Calculated properties

| Crystal | Symmetry | Functional | Remark | Incompressibility [GPa] |
|---|---|---|---|---|
| tetragonal Mg4AgAl | #97 | PET-OMAD-S (machine-learned potential) | - | 50 |
| parageorgbokiite (Cu5O2(SeO3)2Cl2) | - | r²SCAN | - | 38 |
| cubic Mo6PtAl | #200 | PET-OMAD-S (machine-learned potential) | - | 248 |
| orthorhombic BaV2O6·H2O | #19 | BLYP, Reuss's bound, as under hydrostatic pressure | it relaxed far from the starting structure | 14 |
| monoclinic Ca3Pd4Ga2 | #12 | r²SCAN | - | 71 |
| orthorhombic Ti4Ru3Al | #47 | PET-OMat-S (machine-learned potential) | - | 175 |
| Pd2Pt9Ag | P4/mmm | r²SCAN | - | 239 |
| Sc2C | R-3m | r²SCAN | - | 86 |
| HfZr2PtAu2Al3 | Amm2 | r²SCAN | - | 155 |
| hexagonal LuBeGe | #187 | r²SCAN+rVV10 | - | 102 |
| rhombohedral Sb8Te3 | #166 | r²SCAN+rVV10 | - | 36 |
| cubic TiMnRuAl | #216 | r²SCAN | - | 135 |
| Co2NiAg3 | P3m1 | MACE-MPA-0 (machine-learned potential) | - | 123 |
| orthorhombic LaIrPtAl5 | #44 | r²SCAN | - | 103 |
| tetragonal ZnScAlTe4 | #82 | PET-OMAD-S (machine-learned potential) | - | 25 |
| orthorhombic Ca5In2As6 | #55 | r²SCAN+rVV10 | - | 53 |
| orthorhombic CuC2N3 (copper(I) dicyanamide) | #63 | PET-MAD-S 1.6+D3(BJ) (machine-learned potential) | - | 16 |
| orthorhombic GdIn | #47 | r²SCAN | - | 58 |
| tetragonal ScPdPt2 | #123 | r²SCAN | - | 197 |
| monoclinic Hg4ZnSeTe4 | #8 | Stillinger-Weber (force field) | - | 46 |
| monoclinic La2Pt2NiPd7 | #12 | r²SCAN | - | 151 |
| orthorhombic HfNb3C4 | #65 | r²SCAN | - | 296 |
| monoclinic CaLaAgTe3 | #11 | r²SCAN+rVV10 | - | 41 |
| tetragonal ScNbCu | #129 | r²SCAN | - | 103 |